Computed values

## CdPtAgAu5 [Immm]
HSE06 results
unit cell volume: 278.9 Å³
number of atoms in the cell: 16

## HgCdO2 [C2/m]
r2SCAN+rVV10 results
unit cell volume: 120.3 Å³
number of formula units Z: 2

## TaRuCo2 [P4/mmm]
LDA results
unit cell volume (4 atoms): 48.71 Å³

## tristrontium dinitride (Sr3N2) [No. 206]
r2SCAN results
unit cell volume (Z = 16): 1842 Å³

## YCuTl5 [P4/mmm]
LDA results
unit cell volume (7 atoms): 165.7 Å³
volume per atom: 23.67 Å³

## potassium iodide (KI) [No. 225]
LDA results
unit cell volume (8 atoms): 312.9 Å³
volume per atom: 39.12 Å³

## Al1 Cu3 In2 O6 [No. 12]
PBE results
unit cell volume: 308.0 Å³
number of atoms in the cell: 24

## Cl6 Cu2 Sn1 [No. 146]
HSE06+D3(BJ) results
unit cell volume (hexagonal axes, 27 atoms): 607.4 Å³

## AuZn2Sn [P4/mmm]
LDA results
unit cell volume: 69.89 Å³
number of atoms in the cell: 4

## Cs2 F4 V1 [No. 139]
HSE06 results
unit cell volume (Z = 2): 273.7 Å³
volume per atom: 19.55 Å³

## Ba1 Mo4 O16 Yb2 [No. 15]
r2SCAN results
unit cell volume (Z = 4): 1250 Å³
volume per atom: 13.59 Å³

## C1 Cr1 O1 Ti1 [No. 8]
PBEsol results
unit cell volume: 74.66 Å³
number of atoms in the cell: 8
volume per atom: 9.332 Å³

## Se3 Te3 W2 [No. 2]
rVV10 results
unit cell volume: 393.1 Å³
number of formula units Z: 2
volume per atom: 24.57 Å³

## As1 Lu3 Rb2 S4 [No. 166]
r2SCAN results
unit cell volume (hexagonal axes, Z = 3): 766.8 Å³

## Al1 N4 Sc3 [No. 12]
PBE results
unit cell volume: 172.5 Å³
number of formula units Z: 2

## Li2 Si2 Zr1 [No. 139]
PBE results
unit cell volume (Z = 2): 157.8 Å³